AgGaO2 (space group No. 33) was studied in r2SCAN+SOC (remark: The undoped crystal's own electrons and holes change the coefficient by 10 μV/K or more up to 10¹⁹ per cm³ at 600 K and up to 10²⁰ at 900 K, and the second set's often at heavier doping and lower temperature too. Those values, of which some even have their sign reversed, hang on the gap, and on giving electrons and holes the same relaxation time. r2SCAN usually makes a gap too narrow. HSE06 gives these bands a gap of 1.78 eV; The holes are so heavy that they may hop rather than move in bands, which the calculation assumes), where its undoped Seebeck coefficient α at 600 K (scattering rate ∝ DOS) equals -439 μV/K and its undoped Seebeck coefficient α at 900 K (scattering rate ∝ DOS) equals -269 μV/K.
Within r2SCAN+SOC, Ag2TeSe2S (space group No. 9) (remark: The undoped crystal's own electrons and holes change the coefficient by 10 μV/K or more up to 10¹⁸ per cm³ at 600 K and up to 10¹⁹ at 900 K, and the second set's often at heavier doping and lower temperature too. Those values hang on the gap, and on giving electrons and holes the same relaxation time. r2SCAN usually makes a gap too narrow. HSE06 gives these bands a gap of 1.24 eV) is found to have an undoped Seebeck coefficient α at 600 K (scattering rate ∝ DOS) of -225 μV/K and an undoped Seebeck coefficient α at 900 K (scattering rate ∝ DOS) of -115 μV/K.